Q: What does PET-OMat-S (machine-learned potential) give for Al2CuPtAg2 [C2, No. 5] (remark: doubtful: the cells may differ in a second way, such as a distortion that only some of them made, so their differences needn't come from the stated change)?
A: The volume of the conventional unit cell is 188.7 Å³ and the number of atoms in the cell is 12.